Simulation summary

We ran r2SCAN on Ga2Pd4Y2La (space group C2/m) and found that its elastic modulus c46 is 6.0 GPa. We ran r2SCAN on GaSr4Ge3 (space group Pmm2) and found that its elastic modulus c11 is 84.7 GPa, its elastic modulus c12 is 23.9 GPa, its elastic modulus c13 is 17.4 GPa, its elastic modulus c22 is 82.9 GPa, its elastic modulus c23 is 21.5 GPa and its elastic modulus c33 is 73.1 GPa. We ran r²SCAN+U on PdCoTeO6 (space group P-31c) and found that its elastic modulus c11 is 317 GPa, its elastic modulus c12 is 134 GPa, its elastic modulus c13 is 86.4 GPa, its elastic modulus c33 is 167 GPa, its elastic modulus c44 is 58.3 GPa and its elastic modulus c15 is -17.5 GPa. When SnPdY (space group P-62m) is calculated with r2SCAN, the elastic modulus c11 is 135 GPa, the elastic modulus c12 is 65.4 GPa, the elastic modulus c13 is 84.4 GPa, the elastic modulus c33 is 149 GPa and the elastic modulus c44 is 52.3 GPa. When HgCd4O5 (space group C2/m) is calculated with r2SCAN, the elastic modulus c46 is 7.2 GPa. We ran r²SCAN+U on RuMnBa4O8 (space group Cmmm) and found that its elastic modulus c11 is 196 GPa, its elastic modulus c12 is 64.8 GPa, its elastic modulus c13 is 59.1 GPa, its elastic modulus c22 is 189 GPa, its elastic modulus c23 is 64.0 GPa and its elastic modulus c33 is 197 GPa. When NaV3P3O12 (space group Ima2) is calculated with r²SCAN+U, the elastic modulus c44 is 67.1 GPa, the elastic modulus c55 is 50.7 GPa and the elastic modulus c66 is 46.5 GPa. We ran r2SCAN on InZnZr6 (space group P4/mmm) and found that its elastic modulus c11 is 145 GPa, its elastic modulus c12 is 75.6 GPa, its elastic modulus c13 is 75.2 GPa, its elastic modulus c33 is 144 GPa, its elastic modulus c44 is 66.0 GPa and its elastic modulus c66 is 67.9 GPa. We ran r²SCAN+rVV10 on RuMo2Te4 (space group P1) and found that its elastic modulus c11 is 118 GPa, its elastic modulus c12 is 11.6 GPa, its elastic modulus c13 is 9.7 GPa, its elastic modulus c22 is 116 GPa, its elastic modulus c23 is 9.6 GPa and its elastic modulus c33 is 117 GPa. When Pr3NiGa10 (space group Pmmm) is calculated with r2SCAN, the elastic modulus c44 is 58.1 GPa, the elastic modulus c55 is 63.4 GPa and the elastic modulus c66 is 53.5 GPa. We ran r²SCAN+rVV10 on VAgP2Se6 (space group P1) and found that its elastic modulus c24 is 0.4 GPa, its elastic modulus c25 is 1.1 GPa, its elastic modulus c26 is -0.2 GPa, its elastic modulus c34 is 0.1 GPa, its elastic modulus c35 is 0.2 GPa and its elastic modulus c36 is -0.5 GPa. We ran r²SCAN+rVV10 on CoY5Te4 (space group I4/m) and found that its elastic modulus c11 is 100 GPa, its elastic modulus c12 is 30.2 GPa, its elastic modulus c13 is 23.6 GPa, its elastic modulus c33 is 151 GPa, its elastic modulus c44 is 27.4 GPa and its elastic modulus c66 is 35.4 GPa.